DFT results

| crystal | space group | method | remark | energy of mixing from Ag3InAl2Se6 and Li3InAl2Se6 in the I-4 structure [meV/atom] |
|---|---|---|---|---|
| Al4In2Ag3Li3Se12 | No. 82 | M06-SX | doubtful: it includes the strain energy of another functional's geometry | -3.783 |